Computed values

K3Gd(PO4)2 in P21/m, at 300 K by DFT (r2SCAN) → lattice contribution to the thermal conductivity along a within one grain of size 100 nm 0.87 W m⁻¹ K⁻¹, intragrain lattice thermal conductivity along b for a grain size of 100 nm 1.3 W m⁻¹ K⁻¹, c-axis lattice thermal conductivity of a single 100 nm grain 1.1 W m⁻¹ K⁻¹
GdMn2O5 in Pbam, at 600 K by r2SCAN+U → lattice contribution to the thermal conductivity along a within one grain of size 100 nm 2.8 W m⁻¹ K⁻¹, intragrain lattice thermal conductivity along b for a grain size of 100 nm 3.9 W m⁻¹ K⁻¹, c-axis lattice thermal conductivity of a single 100 nm grain 4.6 W m⁻¹ K⁻¹
BeP₂N₄ in R3̄, rhombohedral, temperature: 600 K by DFT (r2SCAN) → lattice contribution to the thermal conductivity along a within one grain of size 100 nm 13 W m⁻¹ K⁻¹, intragrain lattice thermal conductivity along b for a grain size of 100 nm 13 W m⁻¹ K⁻¹, c-axis lattice thermal conductivity of a single 100 nm grain 23 W m⁻¹ K⁻¹
BaGeB₂Se₆ in P1, triclinic, temperature: 600 K by DFT (r2SCAN) → lattice contribution to the thermal conductivity along a within one grain of size 100 nm 0.90 W m⁻¹ K⁻¹, intragrain lattice thermal conductivity along b for a grain size of 100 nm 0.77 W m⁻¹ K⁻¹, c-axis lattice thermal conductivity of a single 100 nm grain 0.75 W m⁻¹ K⁻¹
SnSrSi₃O₉ in P6̄c2, hexagonal, temperature: 600 K by DFT (r2SCAN) → lattice contribution to the thermal conductivity along a within one grain of size 100 nm 1.6 W m⁻¹ K⁻¹, intragrain lattice thermal conductivity along b for a grain size of 100 nm 1.6 W m⁻¹ K⁻¹, c-axis lattice thermal conductivity of a single 100 nm grain 2.3 W m⁻¹ K⁻¹
Sr₅As₄ in Cmce, orthorhombic, temperature: 600 K by r2SCAN+rVV10 → lattice contribution to the thermal conductivity along a within one grain of size 100 nm 0.80 W m⁻¹ K⁻¹, intragrain lattice thermal conductivity along b for a grain size of 100 nm 0.83 W m⁻¹ K⁻¹, c-axis lattice thermal conductivity of a single 100 nm grain 0.90 W m⁻¹ K⁻¹
Ba2Hf3S8 in C2/m, at 600 K by r2SCAN+rVV10 → lattice contribution to the thermal conductivity along a within one grain of size 100 nm 0.97 W m⁻¹ K⁻¹, intragrain lattice thermal conductivity along b for a grain size of 100 nm 1.1 W m⁻¹ K⁻¹, c-axis lattice thermal conductivity of a single 100 nm grain 1.3 W m⁻¹ K⁻¹
ZrMnCuS₄ in Imma, orthorhombic, temperature: 300 K by DFT (r2SCAN) (remark: metallic, and in good metals electrons carry most of the heat; the lattice part leaves out scattering by electrons, so may be too high) → lattice contribution to the thermal conductivity along a within one grain of size 100 nm 2.4 W m⁻¹ K⁻¹, intragrain lattice thermal conductivity along b for a grain size of 100 nm 1.9 W m⁻¹ K⁻¹, c-axis lattice thermal conductivity of a single 100 nm grain 1.5 W m⁻¹ K⁻¹
SnNa₂O₃ in C2/c, monoclinic, temperature: 600 K by DFT (r2SCAN) → lattice contribution to the thermal conductivity along a within one grain of size 100 nm 2.7 W m⁻¹ K⁻¹, intragrain lattice thermal conductivity along b for a grain size of 100 nm 2.8 W m⁻¹ K⁻¹, c-axis lattice thermal conductivity of a single 100 nm grain 1.8 W m⁻¹ K⁻¹
In₂CdGeN₄ in I4̄2m, tetragonal, temperature: 600 K by DFT (r2SCAN) → lattice contribution to the thermal conductivity along a within one grain of size 100 nm 8.2 W m⁻¹ K⁻¹, intragrain lattice thermal conductivity along b for a grain size of 100 nm 8.2 W m⁻¹ K⁻¹, c-axis lattice thermal conductivity of a single 100 nm grain 7.2 W m⁻¹ K⁻¹
ScAgBa₂O₄ in P4/mmm, tetragonal, temperature: 300 K by DFT (r2SCAN) → lattice contribution to the thermal conductivity along a within one grain of size 100 nm 3.0 W m⁻¹ K⁻¹, intragrain lattice thermal conductivity along b for a grain size of 100 nm 3.0 W m⁻¹ K⁻¹, c-axis lattice thermal conductivity of a single 100 nm grain 2.0 W m⁻¹ K⁻¹
CuNbO3F in P-1, at 600 K by DFT (r2SCAN) → lattice contribution to the thermal conductivity along a within one grain of size 100 nm 3.5 W m⁻¹ K⁻¹, intragrain lattice thermal conductivity along b for a grain size of 100 nm 2.3 W m⁻¹ K⁻¹, c-axis lattice thermal conductivity of a single 100 nm grain 3.6 W m⁻¹ K⁻¹